Task: estimate the PBE result for InOH (space group Fddd).
Answer: cell volume V 592.1 Å³ and number of atoms in the cell 48

Task: estimate the r²SCAN result for Ba$_{2}$Ir$_{2}$Ge (space group No. 71).
Answer: conventional cell volume 249.0 Å³, number of formula units Z 2 and volume per atom 24.90 Å³